First-principles data

nickel disilicide (Pnnm, orthorhombic) / SevenNet-0 (machine-learned potential) (remark: doubtful: it relaxed to a cell whose proportions differ from the given one's by over 8%) / unit-cell volume (Z = 2) 84.54 Å³ / volume per atom 14.09 Å³